Computed values

La5AlO9 (R3, rhombohedral)
functional: PBE
conventional cell volume (hexagonal axes, Z = 3): 723.8 Å³

La2Co2Al (Immm, orthorhombic)
functional: HSE06
cell volume (10 atoms): 205.3 Å³
volume per atom: 20.53 Å³